| Formula | Space group | Case | Theory | Result |
|---|---|---|---|---|
| Pb2La2S3OCl2 | Pm | - | SevenNet-0+D3(BJ) (machine-learned potential) | isotropic shear modulus μ (Hill approximation) 8.93 GPa; E_Hill 23.38 GPa; maximum zone-centre vibrational frequency of the computational cell 425.4 cm^-1; Poisson's ratio (Voigt–Reuss–Hill average) 0.309; speed of sound (longitudinal, polycrystalline) 2.553 km s⁻¹; transverse acoustic velocity vT in polycrystalline form 1.341 km s⁻¹ |
| Y2ScGaN4 | Cmmm | on the lattice of Y2ScInN4 | PBEsol | isotropic shear modulus μ (Hill approximation) 69.14 GPa; E_Hill 178.8 GPa; Poisson's ratio (Voigt–Reuss–Hill average) 0.293; speed of sound (longitudinal, polycrystalline) 6.561 km s⁻¹; transverse acoustic velocity vT in polycrystalline form 3.550 km s⁻¹ |